formula  symmetry  method  result
NiAl  Pmmn  DFT-LDA  unit cell volume (Z = 6) 138.3 Å³
GeSi$_{3}$  Cmcm, No. 63  r²SCAN  unit cell volume 330.9 Å³; number of formula units Z 4; volume per atom 20.68 Å³
Cu$_{2}$Te$_{3}$Zn  Cc, No. 9  r²SCAN+rVV10  unit cell volume (Z = 4) 614.6 Å³; volume per atom 25.61 Å³
AsCu$_{3}$S$_{2}$Se$_{2}$  Fmm2, No. 42  r²SCAN  unit cell volume (Z = 4) 630.3 Å³; volume per atom 19.70 Å³